First-principles data

According to r2SCAN+rVV10, C16H12N2O (P1) has an average Bader volume of C of 10.4 Å^3, an average Bader volume of H of 6.7 Å^3, an average Bader volume of O of 12.8 Å^3 and an average Bader volume of N of 23.5 Å^3. At the r2SCAN+rVV10 level, a Tm(10-10)/BaMoO₄(101) stack shows a closest atomic contact across the interface of 2.10 Å and an interface dipole potential step ΔV of 1.89 eV. According to GW (G₀W₀@r2SCAN), C₄H₅NO₃ (No. 19) has a calculated smallest direct gap of 7.556 eV. According to r2SCAN and r2SCAN+rVV10, AgCN (No. 160) has a frequency of the highest polar LO mode of 2221 cm-1. According to r2SCAN+U, Co₂O₃ (No. 167) has a dNN(Co–O) of 1.89 Å. According to DFT-r2SCAN, RhCu₆ (No. 166) has a ratio of absorption cross-section to particle volume for a small sphere suspended in water at wavelengths of 400 to 700 nm of 18 μm²/μm³ and a ratio of absorption cross-section to particle volume for a small sphere suspended in water at wavelengths of 700 to 1350 nm of 3.6 μm²/μm³. At the DFT-r2SCAN level, half-Heusler ErPtBi (110) (outermost layer ErPtBi, subsurface ErPtBi) shows a half the trace of the surface stress tensor (tensile positive) of 1.3 N/m. According to r2SCAN+rVV10, Cs₅Nb₂S₄Br₉ (No. 71) has a u_rms(Cs) along a at 298 K of 0.181 Å, an rms displacement of Cs along the b axis at 298 K of 0.158 Å, a √⟨u_c²⟩ of Cs at 298 K of 0.167 Å, a u_rms(Nb) along a at 298 K of 0.121 Å, an rms displacement of Nb along the b axis at 298 K of 0.135 Å and a √⟨u_c²⟩ of Nb at 298 K of 0.121 Å. According to DFT-r2SCAN, ScZrCu₃ (No. 12) has a volume of 16.1 Å^3/atom. At the r2SCAN+rVV10 level, RhSeF (C2/m) shows a dNN(Rh–F) of 2.17 Å and a dNN(Rh–Se) of 2.36 Å. According to r2SCAN+rVV10, orthorhombic V₂O₅ (No. 59) (absolute temperature 600 K) has a lattice thermal conductivity (kL) of 3.6 W/(m K), a κ_lat without phonon-isotope scattering of 3.6 W/(m K), a lattice thermal conductivity including grain-boundary scattering (100 nm grains) of 3.2 W/(m K), a thermal diffusivity α (lattice only) of 1.2 mm²/s, an isochoric volumetric heat capacity of 3.01 MJ/(m³ K) and a heat-capacity-weighted anharmonic linewidth-to-frequency ratio in percent of 5.6. At the DFT-r2SCAN level, LaCuON (P4/nmm) shows an O 2p orbital occupancy per atom of 4.6, a band center ε_2p − EF of occupied O states of -3.99 eV, a N 2p orbital occupancy per atom of 4.3 and a band center ε_2p − EF of occupied N states of -3.34 eV. At the r2SCAN+rVV10 level, a Sn(101)/GdSb(100) stack shows a work of separation of 0.876 J m-2, a closest atomic contact across the interface of 2.90 Å and a ΔΦ (Sn relative to GdSb) of 0.323 eV. At the r2SCAN+rVV10 level, Cu₂P₈Se₃I₂ (No. 57) shows an electron effective mass of 0.86 m_0. At the DFT-r2SCAN level, SmNiSi₂ (No. 63) shows a ratio of absorption cross-section to particle volume for a small sphere suspended in water at wavelengths of 400 to 700 nm of 15 μm²/μm³ and a ratio of absorption cross-section to particle volume for a small sphere suspended in water at wavelengths of 700 to 1350 nm of 7.1 μm²/μm³. At the DFT-PBEsol level, Ti₂CSi MAX phase (under biaxial strain of +0.5% in the (0001) plane) shows a lowest zone-centre optic mode frequency (negative when imaginary) of 121.7 cm-1.